Simulation summary

| Crystal | Symmetry | System | Functional | Remark | Result |
|---|---|---|---|---|---|
| SrAu2In2 | P4/nmm | - | r2SCAN meta-GGA | - | σ_abs/V for a small spherical nanoparticle in water at λ = 400–700 nm 28 μm²/μm³; σ_abs/V for a small spherical nanoparticle in water at λ = 700–1350 nm 4.5 μm²/μm³ |
| BaSrZn2O2Se2 | P3m1 | at 300 K | r2SCAN meta-GGA | - | lattice contribution to the thermal conductivity 3.6 W m⁻¹ K⁻¹; κL (isotopically pure) 3.6 W m⁻¹ K⁻¹; polycrystalline lattice thermal conductivity (100 nm grain size) 2.6 W m⁻¹ K⁻¹; lattice heat diffusivity 2.1 mm²/s; CV/V 1.73 MJ/(m³ K); Cv-weighted anharmonic phonon linewidth as % of frequency 1.7 |
| CdPdBr5 | C2/c | - | r2SCAN+rVV10 | - | average Bader volume per Cd atom 18.5 Å³; average Bader volume per Pd atom 15.5 Å³; average Bader volume per Br atom 32.2 Å³ |
| a-Se-P-Te (10 at.% P and 10 at.% Te, balance Se) | - | - | r2SCAN+rVV10 | a learned potential made the glass | harmonic specific heat at 500 K 0.309 kJ/(kg K); harmonic specific heat at 600 K 0.311 kJ/(kg K) |